Calculated properties

| Formula | Space group | System | Method | Calculated electronic band gap [eV] | observed |
|---|---|---|---|---|---|
| trigonal CrTeSe | P3m1 | - | hybrid DFT (HSE06) | 0.00 | - |
| tetragonal Mg2HgZn2Se5 | I-4m2 | P = 1 GPa | LDA+U | 1.05 | - |
| tetragonal SiS2 | I-42d | - | hybrid DFT (HSE06) | 4.20 | - |
| tetragonal Rb2CaMgSb2 | P-4m2 | - | N12 | 0.95 | - |
| hexagonal TiNbAlN | P-6m2 | - | r2SCAN+SOC | 0.00 | - |
| rhombohedral Hf2Ti2Ru | R-3m | - | DFT (LDA) | 0.00 | - |
| tetragonal BaLa2PdO5 | P4/mbm | - | an optimally tuned hybrid with spin-orbit coupling | 4.60 | - |
| CaTiP2O8 | C2/m | - | CAM-B3LYP | 7.27 | - |
| tetragonal TlCuS | P4/nmm | - | HISS | 0.81 | - |
| hexagonal Cu3N (copper(I) nitride) | P6_322 | - | DFT (LDA) | 0.00 | Cu3N (anti-ReO3, Pm-3m): optical gap = 1.92 eV (UV-vis absorption) |
| trigonal Mg2Cd2O3(OH)2 | P-3m1 | - | r2SCAN+rVV10 | 1.85 | - |
| tetragonal CuMoTeO6 | P-42_1m | - | hybrid DFT (HSE06) | 2.82 | - |
| tetragonal strontium hafnate | - | biaxially strained by +1.5% in the (110) plane, cell otherwise fixed | optB88-vdW | 4.00 | unstrained SrHfO3 (cubic perovskite, Pm-3m): band gap = 6.1 eV |
| rhombohedral Nb4SiSe8 | R3m | - | hybrid DFT (HSE06) | 0.84 | - |
| triclinic CuMnO2 | P-1 | - | HSEsol | 2.02 | - |
| orthorhombic YAu4Ga | Cmmm | lattice fixed to that of YCu4Ga | hybrid DFT (HSE06) | 0.00 | - |